Calculated properties

Crystal	Space group	Functional	Result
K2Mg5In3	I4/mmm	r²SCAN	optical absorption per unit volume of a small spherical particle in water between 400 and 700 nm 11 μm²/μm³; optical absorption per unit volume of a small spherical particle in water between 700 and 1350 nm 4.4 μm²/μm³
Ba2Y(CO3)2F3	Pbcn	HSE	computed bandgap 7.36 eV